formula	symmetry	functional	remark	result
KMnP	P4/nmm, No. 129	DFT (PBE)	not the ground state	cell volume (Z = 2) 153.6 Å³
SnF4	I4/mmm	PET-OMATPES (a learned potential that was trained on r²SCAN), at its own relaxed structure and not DFT's	-	unit cell volume (10 atoms) 129.0 Å³
Sc2FeRu2Rh3B2	Pbam, No. 55	r2SCAN meta-GGA	-	unit cell volume (20 atoms) 260.4 Å³
HfZrS3Te	P3m1	r²SCAN+rVV10	-	unit cell volume 148.7 Å³; number of formula units Z 1; volume per atom 24.79 Å³
TaRuCo	P6_3/mmc, No. 194	SG4	-	unit cell volume 80.76 Å³; number of formula units Z 2; volume per atom 13.46 Å³
La2Ti4O11	Cmmm	r²SCAN+U	-	volume of the unit cell 420.6 Å³; number of formula units Z 2
Li2TaNbSe4	P-6m2, No. 187	r2SCAN meta-GGA	-	unit cell volume 145.0 Å³; number of atoms in the cell 8; volume per atom 18.12 Å³
KMg2Cd2Bi3	R-3m, No. 166	r²SCAN+D4+SOC	-	volume of the unit cell (hexagonal axes, Z = 3) 769.9 Å³